Simulation summary

We ran r²SCAN0 on Rb₃K₃Te₂F₂ [#69] (remark: doubtful: it includes the strain energy of another functional's geometry) and found that its mixing enthalpy with respect to Pm3̄m Rb₃TeF and Pm3̄m K₃TeF is 8.949 meV atom⁻¹.